[r2SCAN] Ba3Rh2HfO9 in P-3m1: unsigned on-site spin magnetic moment (Rh, w/ SOC) = 0.48 μB, total spin magnetic moment with spin-orbit coupling = 1.97 μB per formula unit
[r2SCAN] La₂Ir₂Ga₃ in C2/m: 400–700 nm absorption cross section per volume of a sphere in water in the small-particle limit = 15 μm²/μm³, 700–1350 nm absorption cross section per volume of a sphere in water in the small-particle limit = 6.1 μm²/μm³
[r2SCAN] Nb₂MoRh in P4/mmm: mean net atomic charge of Nb from Bader analysis = 0.92 e, mean net atomic charge of Mo from Bader analysis = -0.49 e, mean net atomic charge of Rh from Bader analysis = -1.36 e
[r2SCAN] NaPO3NH3 in P63: elastic modulus c11 = 104 GPa, elastic modulus c12 = 34.6 GPa, elastic modulus c13 = 26.5 GPa, elastic modulus c33 = 47.4 GPa, elastic modulus c44 = 32.0 GPa